At the r2SCAN+rVV10 level, Al1 Cl2 O6 Sc1 Sr4 in No. 51 shows a volume of the unit cell of 437.4 Å³ and a number of atoms in the cell of 28.
At the DFT (r2SCAN) level, CaYAlO4 in Aem2 shows a unit cell volume of 314.4 Å³ and a number of formula units Z of 4.